Zr3Pt (space group Pm-3n) by r2SCAN meta-GGA -> volume of the unit cell 161.2 Å³, number of formula units Z 2
Ta3Mo3Sb2 (space group R32) by rVV10 -> unit cell volume (hexagonal axes, Z = 3) 432.5 Å³, volume per atom 18.02 Å³
FeCoPt4Ni2 (space group I4/mmm) by MACE-MPA-0 (machine-learned potential) -> unit-cell volume (Z = 2) 218.4 Å³, volume per atom 13.65 Å³
Tl5OBr3 (space group I4/mcm) by r2SCAN+rVV10 -> unit cell volume (36 atoms) 1123 Å³
Nb2C (space group Pnma) by MACE-MPA-0 (a learned potential that was trained on PBE), at its own relaxed structure and not DFT's -> unit cell volume 168.0 Å³, number of formula units Z 4
LiAsP2O7 (space group C2) by r2SCAN meta-GGA -> volume of the unit cell (Z = 2) 250.6 Å³
hexagonal NiScSi (space group P6_3/mmc, No. 194) by r2SCAN meta-GGA -> unit cell volume 89.22 Å³, number of formula units Z 2
monoclinic Co2W (space group C2/m, No. 12) by HISS -> unit cell volume 139.0 Å³, number of atoms in the cell 12, volume per atom 11.58 Å³
tetragonal In2Ba3O5Cl2 (space group I4/mmm, No. 139) by DFT (PBE) -> conventional cell volume (24 atoms) 473.2 Å³
orthorhombic ZnPt (space group Pmmn, No. 59) by SG4 -> volume of the conventional unit cell 57.02 Å³, number of formula units Z 2, volume per atom 14.26 Å³
monoclinic Zn2MgTeO6 (space group C2/c, No. 15) by r2SCAN meta-GGA -> conventional cell volume 501.2 Å³, number of atoms in the cell 40
triclinic In3YLa2Se5S (space group P1, No. 1) by r2SCAN meta-GGA -> conventional cell volume 364.0 Å³, number of atoms in the cell 12
tetragonal AlTi3 (space group I4/mmm, No. 139) by r2SCAN meta-GGA -> conventional cell volume 133.1 Å³, number of formula units Z 2
monoclinic TaV2TiO8 (space group Pm, No. 6) by MACE-MPA-0 (machine-learned potential) -> unit cell volume (Z = 1) 133.3 Å³
triclinic AuTlCl5 (space group P-1, No. 2) by r2SCAN+rVV10 -> volume of the unit cell 396.3 Å³, number of atoms in the cell 14
orthorhombic Pd2Mo2GeSi (space group Pmc2_1, No. 26) by PET-OMat-S (machine-learned potential) -> volume of the unit cell 179.0 Å³, number of formula units Z 2